Crystal & Space group & System & Theory & Result \\
\hline
monoclinic SrIn2I4 & C2/m & at p = 4 GPa & PBEsol & lowest Γ-point phonon frequency excluding acoustic modes (imaginary reported as negative) 33.35 1/cm; one-third of the trace of the high-frequency dielectric tensor 8.405; orientationally averaged refractive index in the long-wavelength limit 2.899 \\
tetragonal Mg2La2Pd & I4/mmm & - & HSEsol & lowest Γ-point phonon frequency excluding acoustic modes (imaginary reported as negative) 51.70 1/cm \\
hexagonal Cu6AlGe & P-6m2 & - & SevenNet-0 (machine-learned potential) & lowest Γ-point phonon frequency excluding acoustic modes (imaginary reported as negative) 63.28 1/cm \\
tetragonal Rh8Cu & I4/mmm & - & PET-OMat-S (machine-learned potential) & lowest Γ-point phonon frequency excluding acoustic modes (imaginary reported as negative) 134.0 1/cm \\
rhombohedral MgSnN2 & R3m & - & PBEsol & lowest Γ-point phonon frequency excluding acoustic modes (imaginary reported as negative) 119.7 1/cm; κ_l,avg (300 K) 57.07 W m-1 K-1; phonon thermal conductivity perpendicular to the c-axis at 300 K 68.60 W m-1 K-1; κ_l,avg (300 K, no isotope scattering) 66.82 W m-1 K-1 \\
orthorhombic Cd2Zn2S3Te & Amm2 & at p = 4 GPa & r2SCAN & lowest Γ-point phonon frequency excluding acoustic modes (imaginary reported as negative) 24.39 1/cm \\
Lu2Zr2Ag & I4/mmm & - & PBEsol & lowest Γ-point phonon frequency excluding acoustic modes (imaginary reported as negative) 59.42 1/cm \\
monoclinic KTiO3 & C2/m & - & MACE-MPA-0 (machine-learned potential) & lowest Γ-point phonon frequency excluding acoustic modes (imaginary reported as negative) -159.3 1/cm \\
tetragonal AgNiZn2 & P4/mmm & using the RhNiZn2 cell parameters & PBEsol & lowest Γ-point phonon frequency excluding acoustic modes (imaginary reported as negative) 56.79 1/cm \\
orthorhombic MgCdInBi & Pmmm & uniaxial strain ε = -1.6% along [001] & vdW-DF-C09 & lowest Γ-point phonon frequency excluding acoustic modes (imaginary reported as negative) 25.40 1/cm \\
tetragonal Y2RuAl & P4/mmm & - & PBEsol & lowest Γ-point phonon frequency excluding acoustic modes (imaginary reported as negative) 108.5 1/cm; ab-plane electron-phonon resistivity at 300 K 19.61 micro-ohm cm; e-ph resistivity at 300 K (I ∥ c) 17.67 micro-ohm cm; λ 0.331; electronic MFP λ_e (T = 300 K) 8.389 nm \\
monoclinic Mg6SSe2Te3 & Pm & -1.2% biaxial strain parallel to (100) & r2SCAN & lowest Γ-point phonon frequency excluding acoustic modes (imaginary reported as negative) 39.81 1/cm; one-third of the trace of the high-frequency dielectric tensor 4.636; orientationally averaged refractive index in the long-wavelength limit 2.153 \\